First-principles data

NaBa2TcN4 (Pmmn) / HSE06 / calculated Eg^dir 2.32 eV / bandgap calculated with spin–orbit coupling (SOC) 2.25 eV
monoclinic Li2HgGeF8 (C2/m, #12) / HSE06 / calculated Eg^dir 5.74 eV / bandgap calculated with spin–orbit coupling (SOC) 4.85 eV / calculated direct band gap with SOC 5.56 eV
trigonal Zn2Mn2Nb2O9 (P-3c1, #165) / HSE06 / calculated Eg^dir 3.45 eV
monoclinic PuHCl6 (C2/c, #15) / HSE06 / calculated Eg^dir 2.06 eV
monoclinic FeV3O8 (Cm, #8) / HSE06 / calculated Eg^dir 2.13 eV
monoclinic KNaLaCl5 (C2/c, #15) / HSE06 / calculated Eg^dir 6.13 eV / bandgap calculated with spin–orbit coupling (SOC) 6.05 eV
monoclinic Ag2MnCr2Se6 (C2/m, #12) / r2SCAN / calculated Eg^dir 0.31 eV
triclinic Co2CrV3(PO4)6 (P1, #1) / HSE06 / calculated Eg^dir 1.50 eV